Computed values

Q: What does PBE0 give for a neutral v_{In} center (site 2 of 5) in In8N3As5 (Pmm2, No. 25) (32-atom cell) (remark: doubtful: the moment doesn't fit the electron count, so bands are partly filled on this k-mesh)?
A: The computed gap between filled and empty levels is 0.000 eV, the net spin moment of the cell is 2 μB and the largest spin moment on one atom is 0.807 μB.

Task: estimate the DFT-HSE06 result for an As_{Se} center (site 4 of 8) in Cd4HgZn3Se8 (P3m1, No. 156) (1 in 24).
Answer: computed gap between filled and empty levels 0.000 eV

Q: What does DFT-PBEsol give for a Bi_{Cu} center (site 1 of 2) in kesterite-type CZTS (1 in 10)?
A: The computed gap between filled and empty levels is 0.000 eV.

Task: estimate the r2SCANh result for Cu2As2ClF9 (P1, No. 1) (far pair) (remark: not the ground state).
Answer: computed gap between filled and empty levels 2.914 eV, net spin moment of the cell 4 μB and largest spin moment on one atom 0.818 μB

Task: estimate the TM result for K3Ta2FeO9 (P-3m1, No. 164).
Answer: computed gap between filled and empty levels 0.000 eV

Q: What does SG4 give for Sn3Si5Ge8 (Pm, No. 6)?
A: The computed gap between filled and empty levels is 0.000 eV.

Q: What does DFT-HSE06 give for CaSb (R3m, No. 160)?
A: The computed gap between filled and empty levels is 0.114 eV.

Task: estimate the r2SCAN+rVV10 result for a Si_{O} center (site 1 of 3) in Ta2O5 (tantalum pentoxide) (Pmmn, No. 59) (10% Si) (remark: doubtful: the moment doesn't fit the electron count, so bands are partly filled on this k-mesh).
Answer: computed gap between filled and empty levels 0.000 eV

Task: estimate the DFT-PBEsol result for Pd substituting for Ga (site 1 of 2) in CaGa4O7 (C2/c) (6.25% Pd).
Answer: computed gap between filled and empty levels 0.714 eV

Task: estimate the rSCAN result for a Ga_{Si} center (site 4 of 4) in SnSi2Ge3 (Pm, No. 6) (12.5% Ga).
Answer: computed gap between filled and empty levels 0.000 eV

Task: estimate the DFT-HSE06 result for a Cu_{V} center in scheelite-type yttrium orthovanadate (1 in 4).
Answer: computed gap between filled and empty levels 1.232 eV, net spin moment of the cell 4 μB and largest spin moment on one atom 0.876 μB

Task: estimate the DFT-HSE06 result for a Pb_{In} center (site 1 of 3) in In6GaAs7 (I-4m2, No. 119) (1 in 12).
Answer: computed gap between filled and empty levels 0.000 eV